DFT results

rhombohedral W3P2N [No. 155] was studied in DFT (PBEsol), where its unit-cell volume (hexagonal axes) equals 233.2 Å³ and its number of formula units Z equals 3.
Within r2SCAN+D3(BJ), orthorhombic Bi2S2BrCl [No. 25] is found to have a unit-cell volume of 174.9 Å³ and a number of formula units Z of 1.
Within HSE12s, tetragonal PdPb2 [No. 140] is found to have a unit-cell volume (Z = 4) of 281.2 Å³.
In [R-3m] was studied in PET-MAD-S 1.6 (machine-learned potential) (remark: doubtful: it relaxed to a cell whose proportions differ from the given one's by over 8%), where its unit-cell volume (hexagonal axes, 3 atoms) equals 77.98 Å³.
orthorhombic WSnO4 [No. 52] was studied in r2SCAN meta-GGA, where its unit-cell volume (24 atoms) equals 330.7 Å³ and its volume per atom equals 13.78 Å³.
tetragonal Ag2MgSiTe4 [No. 121] was studied in r2SCAN+rVV10, where its unit-cell volume equals 493.1 Å³ and its number of formula units Z equals 2.
tetragonal YbNi2SiGe [No. 107] was studied in DFT (PBE), where its unit-cell volume (Z = 2) equals 157.8 Å³.
Hf2Si [I4/mcm] was studied in BEEF-vdW, where its unit-cell volume (12 atoms) equals 223.9 Å³.
Within DFT (PBEsol), rhombohedral MgLa2BiO6 [No. 148] is found to have a unit-cell volume (hexagonal axes) of 420.4 Å³ and a number of formula units Z of 3.
cubic Ir7Cd [No. 225] was studied in r2SCAN meta-GGA, where its unit-cell volume equals 469.3 Å³ and its number of formula units Z equals 4.
orthorhombic AlGaTiO5 [No. 36] was studied in DFT (PBEsol), where its unit-cell volume (Z = 4) equals 341.2 Å³.
trigonal LiCoTaS3 [No. 156] was studied in r2SCAN+rVV10, where its unit-cell volume equals 96.66 Å³, its number of atoms in the cell equals 6 and its volume per atom equals 16.11 Å³.
Within r2SCAN meta-GGA, hexagonal Lu2CSb [No. 194] is found to have a unit-cell volume of 161.4 Å³, a number of atoms in the cell of 8 and a volume per atom of 20.17 Å³.
Within r2SCAN meta-GGA, Ba2ScTeO6 [Fm-3m] is found to have a unit-cell volume (Z = 4) of 577.6 Å³.
trigonal NaTcF6 [No. 149] was studied in r2SCAN meta-GGA, where its unit-cell volume (8 atoms) equals 115.1 Å³.
rhombohedral TlNbO3 [No. 160] was studied in HSE12, where its unit-cell volume (hexagonal axes) equals 206.8 Å³ and its number of atoms in the cell equals 15.
rhombohedral MgCrF6 [No. 148] was studied in r2SCAN+rVV10, where its unit-cell volume (hexagonal axes, Z = 3) equals 276.0 Å³ and its volume per atom equals 11.50 Å³.
Within TM, cubic Y2Rh [No. 225] is found to have a unit-cell volume (12 atoms) of 309.6 Å³.
A15 Nb3Rh was studied in TM, where its unit-cell volume (8 atoms) equals 135.0 Å³.
Within r2SCAN meta-GGA, tetragonal Zr4Ta4AgAu3 [No. 107] is found to have a unit-cell volume (Z = 2) of 460.3 Å³.
tetragonal GdLu2ScAl4 [No. 123] was studied in r2SCAN meta-GGA, where its unit-cell volume (Z = 1) equals 171.5 Å³.
Within DFT (PBEsol), tetragonal MgCdTe2 [No. 115] is found to have a unit-cell volume (4 atoms) of 137.4 Å³.
Within r2SCAN meta-GGA, tetragonal MnN [No. 87] is found to have a unit-cell volume (Z = 8) of 168.9 Å³.
FeB-type ZrSi was studied in DFT (PBEsol), where its unit-cell volume (8 atoms) equals 138.2 Å³.